{"formula": "VRu5", "sg": "Cmmm", "xc": "PBEsol+DMFT", "electronic specific heat coefficient [mJ/(mol K²)]": 19.212}
{"formula": "ThWO7Te", "sg": "P21/c", "xc": "r²SCAN", "heat capacity C_v at 50 K [J/(mol K)]": 41, "heat capacity C_v at 100 K [J/(mol K)]": 90, "heat capacity C_v at 200 K [J/(mol K)]": 154, "heat capacity C_v at 298 K [J/(mol K)]": 189, "heat capacity C_v at 600 K [J/(mol K)]": 229, "heat capacity C_v at 1000 K [J/(mol K)]": 242}
{"formula": "Pt3CoO8", "sg": "R-3m", "xc": "r²SCAN+rVV10", "heat capacity C_v at 50 K [J/(mol K)]": 26, "heat capacity C_v at 100 K [J/(mol K)]": 64, "heat capacity C_v at 200 K [J/(mol K)]": 146, "heat capacity C_v at 298 K [J/(mol K)]": 206, "heat capacity C_v at 600 K [J/(mol K)]": 270, "heat capacity C_v at 1000 K [J/(mol K)]": 288}
{"formula": "In3PdCa3Si2", "sg": "P-62m", "xc": "r²SCAN", "ΔE_hull [meV per atom]": 63, "cohesion energy [eV atom⁻¹]": 3.60, "D(E_F) [per eV per atom]": 0.26, "band value of the electronic specific heat coefficient [mJ/(mol K²)]": 5.58, "density ρ [g/cm3]": 5.13}
{"formula": "Ni3Be2Si2", "sg": "R3m", "xc": "r²SCAN", "ΔE_hull [meV per atom]": 15, "cohesion energy [eV atom⁻¹]": 4.87, "D(E_F) [per eV per atom]": 0.32, "band value of the electronic specific heat coefficient [mJ/(mol K²)]": 5.18, "density ρ [g/cm3]": 5.64}
{"formula": "KSbO2", "sg": "C2/c", "xc": "GGA-PBEsol", "lowest optical phonon frequency at Γ (imaginary shown as negative) [cm⁻¹]": 61.49, "mean coefficient of linear thermal expansion at T = 300 K [ppm/K]": 33.00, "Gruneisen gamma at 300 K": 1.138, "constant-pressure heat capacity at 300 K [J/(mol K)]": 87.72, "standard entropy at 298.15 K [J/(mol K)]": 114.64}
{"formula": "AgPdZrMg", "sg": "F-43m", "xc": "GGA-PBEsol", "lowest optical phonon frequency at Γ (imaginary shown as negative) [cm⁻¹]": 81.84, "mean coefficient of linear thermal expansion at T = 300 K [ppm/K]": 12.27, "Gruneisen gamma at 300 K": 1.922, "constant-pressure heat capacity at 300 K [J/(mol K)]": 99.20, "standard entropy at 298.15 K [J/(mol K)]": 157.20}
{"formula": "Al8NiGe", "sg": "Pmmm", "xc": "a learned potential, harmonic, at constant volume, on a structure that the potential relaxed and DFT didn't", "MLIP harmonic C_V(298 K) [J/(mol K)]": 228}